CsYNi4Hf4Te10 (Cm), temperature: 300 | Boltzmann equation in the hybrid HSE06 | directionally averaged HSE06 κL at 300 K: 1 W/m-K | lattice thermal conductivity along the least conductive direction at 300 K (BTE, HSE06): 0.09 W/m-K | ratio of κL along the most conductive direction to that along the least conductive at 300 K (Boltzmann transport, HSE06): 19.19 | mean relative phonon linewidth at 300 K (BTE, HSE06): 1.98 % | ratio of coherences' conductivity κC to total lattice thermal conductivity at 300 K (Boltzmann equation, HSE06): 11.20 %